DFT results

CaIn₃Pd₄ (Im-3m, #229) by LDA (remark: doubtful) => excess enthalpy over a mechanical mixture of Pm-3m CaPd and Pm-3m InPd -53.78 meV/atom